crystal & space group & theory & elastic constant (C44) [GPa] & elastic constant (C55) [GPa] & elastic constant (C66) [GPa] \\
\hline
Ca2Rh4PtB4 & Fmmm & r²SCAN & 83.4 & 90.1 & 72.9 \\